K3 O12 U4 (space group Im-3m) by derived from the filling of voids (a learned potential's choice of filling) → specific capacity Q at full Li insertion 21 mAh/g